Calculated properties

Calculations on CuCd2GaSe4 [I-4] (-2.4% biaxial strain in the (110) plane) with DFT-PBEsol yield a minimum optical phonon frequency ω_min at the Γ point (imaginary modes negative) of 41.93 cm⁻¹. Calculations on ordered In0.8Al0.2N [#44] (-1.2% [010] uniaxial strain) with DFT-r2SCAN yield a minimum optical phonon frequency ω_min at the Γ point (imaginary modes negative) of 77.45 cm⁻¹. Calculations on Na2ZnSiS2Se2 [Fmm2] with DFT-r2SCAN yield a minimum optical phonon frequency ω_min at the Γ point (imaginary modes negative) of 67.28 cm⁻¹. Calculations on Ca2Au2PSb [P3m1] (at 1 GPa) with SevenNet-l3i5 (machine-learned potential) yield a minimum optical phonon frequency ω_min at the Γ point (imaginary modes negative) of 48.89 cm⁻¹. With MACE-MPA-0 (machine-learned potential), we obtain for Ba2CdO3 [#71] a minimum optical phonon frequency ω_min at the Γ point (imaginary modes negative) of -114.4 cm⁻¹. With DFT-r2SCAN, we obtain for Mg2STe6Zn5 [#160] a minimum optical phonon frequency ω_min at the Γ point (imaginary modes negative) of 21.14 cm⁻¹. With DFT-PBEsol, we obtain for Y2C electride [R-3m] (+1.5% shear strain between [11-20] and [1-100]) a minimum optical phonon frequency ω_min at the Γ point (imaginary modes negative) of 134.7 cm⁻¹. With PET-OMAD-S (machine-learned potential), we obtain for BeCdSe2 [#26] a minimum optical phonon frequency ω_min at the Γ point (imaginary modes negative) of 43.90 cm⁻¹, a mean κ_lat (T = 300 K) of 8.832 W m⁻¹ K⁻¹ and an average lattice thermal conductivity of the isotopically pure crystal at 300 K of 9.177 W m⁻¹ K⁻¹. With DFT-PBEsol, we obtain for BrCoO6Sr [#149] (uniaxial [0001] strain of +1%, laterally clamped) a minimum optical phonon frequency ω_min at the Γ point (imaginary modes negative) of 119.7 cm⁻¹. With DFT-PBEsol, we obtain for As5BGa4 [#160] a minimum optical phonon frequency ω_min at the Γ point (imaginary modes negative) of 45.47 cm⁻¹. With DFT-HSE06, we obtain for GeOP2Ti [#9] a minimum optical phonon frequency ω_min at the Γ point (imaginary modes negative) of 79.21 cm⁻¹. With DFT-r2SCAN, we obtain for CaNiRhSi2 [#119] (+1.2% [110] uniaxial strain) a minimum optical phonon frequency ω_min at the Γ point (imaginary modes negative) of 173.1 cm⁻¹. With DFT-r2SCAN, we obtain for Al2As3In2P [#8] a minimum optical phonon frequency ω_min at the Γ point (imaginary modes negative) of 50.09 cm⁻¹. Calculations on GaGeKS4 [#82] (in the unit cell of KGaSnS4) with DFT-r2SCAN yield a minimum optical phonon frequency ω_min at the Γ point (imaginary modes negative) of 74.63 cm⁻¹, an orientationally averaged electronic relative permittivity εr,∞ of 4.359, a n∞ (orientational average) of 2.088 and a double refraction (ne − no) of -0.032. With DFT-HSE06, we obtain for Ca2PSb2 [#71] a minimum optical phonon frequency ω_min at the Γ point (imaginary modes negative) of 49.10 cm⁻¹. With DFT-PBEsol, we obtain for CoNi4Pd [#156] (+1.2% [11-20] uniaxial strain) a minimum optical phonon frequency ω_min at the Γ point (imaginary modes negative) of 67.13 cm⁻¹.